La₆BiSbSe₆ in Cm by r2SCAN => mean Se-site bond distance (CN = 4) 2.996 Å